Calculated properties

- zinc metagermanate ilmenite: r2SCAN (remark: without LO-TO splitting) highest Γ-point phonon frequency 708 1/cm
- SrRhO6I (space group P312): SevenNet-0+D3(BJ) (machine-learned potential) (remark: without LO-TO splitting) highest Γ-point phonon frequency 612 1/cm
- trigonal calcium antimonide (space group P-3m1): r2SCAN+rVV10 (remark: without LO-TO splitting) highest Γ-point phonon frequency 202 1/cm
- K2Na3H5 (space group C2/m): PBEsol (remark: without LO-TO splitting) highest Γ-point phonon frequency 911 1/cm